AsCl2Br [P1], at 4 GPa by r2SCAN+D3(BJ) => lowest ω_opt(Γ) (< 0 if imaginary) 71.30 cm^-1
Zn3Ir [I4/mmm, tetragonal], same cell size and shape as Zn3Al by PBEsol => lowest ω_opt(Γ) (< 0 if imaginary) 82.18 cm^-1, phonon-limited basal-plane resistivity at 300 K 24.92 uOhm cm, c-axis resistivity due to electron-phonon scattering at 300 K 19.07 uOhm cm, total EPC strength λ 0.663, conduction-electron mean free path at 300 K 5.154 nm
MnFe8Ni3 [Pmmm, orthorhombic] by PBEsol => lowest ω_opt(Γ) (< 0 if imaginary) 137.2 cm^-1
Hf2GaSb3 [P-4m2], at 4.5 GPa by HISS => lowest ω_opt(Γ) (< 0 if imaginary) 85.63 cm^-1
Cd5ZnS5Te [Cm, monoclinic] by PET-OMat-S (machine-learned potential) => lowest ω_opt(Γ) (< 0 if imaginary) -66.65 cm^-1
HfWSi [Fmmm, orthorhombic] by PET-OMat-S (machine-learned potential) => lowest ω_opt(Γ) (< 0 if imaginary) 102.0 cm^-1
SrPbHgO2ICl [Cm, monoclinic] by HSE06 => lowest ω_opt(Γ) (< 0 if imaginary) 48.91 cm^-1
HfW [Fd-3m] by PBEsol => lowest ω_opt(Γ) (< 0 if imaginary) 111.5 cm^-1
CdI2-type silicon disulfide [P-3m1, trigonal], under uniaxial strain of -0.5% in the [11-20] direction by HSE06+D3 => lowest ω_opt(Γ) (< 0 if imaginary) 241.8 cm^-1
tungsten digermanide [I4/mmm, tetragonal], under uniaxial strain of -0.75% in the [100] direction by r2SCAN => lowest ω_opt(Γ) (< 0 if imaginary) 169.9 cm^-1
MgNbOsGa [F-43m] by PBEsol => lowest ω_opt(Γ) (< 0 if imaginary) 161.7 cm^-1, extraordinary minus ordinary refractive index 0.000
AuInSe2 [R-3m] by PET-OMAD-S (machine-learned potential) => lowest ω_opt(Γ) (< 0 if imaginary) 50.62 cm^-1
Sr2AuP [R3m, rhombohedral] by PBEsol => lowest ω_opt(Γ) (< 0 if imaginary) 60.59 cm^-1
Ti3Nb3Pt2 [Pmm2, orthorhombic] by PBEsol => lowest ω_opt(Γ) (< 0 if imaginary) 105.4 cm^-1, total EPC strength λ 0.291, conduction-electron mean free path at 300 K 5.851 nm
MgCd3SeTe3 [P3m1, trigonal], under uniaxial strain of +0.75% in the [11-20] direction by HSE06 => lowest ω_opt(Γ) (< 0 if imaginary) 26.02 cm^-1
TaNbMo8 [Cmmm], +2% biaxial strain in the (001) plane, other dimensions held by PBEsol => lowest ω_opt(Γ) (< 0 if imaginary) 103.7 cm^-1
Ag2CaSnS4 [I-42m, tetragonal] by SevenNet-0+D3(BJ) (machine-learned potential) (remark: doubtful: it relaxed to a cell whose proportions differ from the given one's by over 8%) => lowest ω_opt(Γ) (< 0 if imaginary) 31.67 cm^-1
Ga4NSb3 [Pmm2, orthorhombic] by HSE06 => lowest ω_opt(Γ) (< 0 if imaginary) -89.57 cm^-1
gold(III) bromide [P-1, triclinic], at a pressure of 4.5 GPa by HSE06+D3 => lowest ω_opt(Γ) (< 0 if imaginary) 50.65 cm^-1
Cd6SeS3Te2 [C2, monoclinic], sheared by +3.6% between the [100] and [010] axes by PET-OMAD-S+D3(BJ) (machine-learned potential) => lowest ω_opt(Γ) (< 0 if imaginary) 30.92 cm^-1
AgCuTlInS4 [I-4, tetragonal] by LDA => lowest ω_opt(Γ) (< 0 if imaginary) 44.23 cm^-1
Zr2SSeTe2 [P3m1, trigonal], at a pressure of 1.5 GPa by rVV10 => lowest ω_opt(Γ) (< 0 if imaginary) 29.50 cm^-1
Mo3AlGa2Sb3 [Fmm2] by r2SCAN => lowest ω_opt(Γ) (< 0 if imaginary) 108.7 cm^-1
PdAu2Sn4 [R-3m, rhombohedral] by HSE06 => lowest ω_opt(Γ) (< 0 if imaginary) 16.89 cm^-1
Rh2O3(II)-type indium oxide by r2SCAN+D3(BJ)-ATM => lowest ω_opt(Γ) (< 0 if imaginary) 95.97 cm^-1, average ε_∞ 4.652, zero-frequency electronic refractive index (directional average) 2.157; vs measured: In2O3 (Ia-3): electronic permittivity = 3.95; In2O3 (cubic, Tl2O3 type, Ia-3): refractive index = 2.08 (at 589.3 nm)
CaLaAgGa [F-43m, cubic], same cell size and shape as CaLaCuGa by r2SCAN => lowest ω_opt(Γ) (< 0 if imaginary) 81.15 cm^-1
MoNAs [C2/m, monoclinic] by r2SCAN => lowest ω_opt(Γ) (< 0 if imaginary) 95.40 cm^-1
SrAuCuGe2 [I-4m2, tetragonal], +1.5% biaxial strain parallel to (001) by HSE12 => lowest ω_opt(Γ) (< 0 if imaginary) 37.64 cm^-1
BaSrSc4S4Se4 [C222, orthorhombic], at a pressure of 4 GPa by HSE06 => lowest ω_opt(Γ) (< 0 if imaginary) -63.36 cm^-1
Sr2SnSiGe [Pm] by HSE06 => lowest ω_opt(Γ) (< 0 if imaginary) 67.37 cm^-1
CaMnF6 [R-3, rhombohedral], +1% biaxial strain parallel to (0001) by HISS => lowest ω_opt(Γ) (< 0 if imaginary) 43.68 cm^-1
silver aluminum selenide [P3m1, trigonal] by MACE-MPA-0+D3(BJ) (machine-learned potential) => lowest ω_opt(Γ) (< 0 if imaginary) 45.72 cm^-1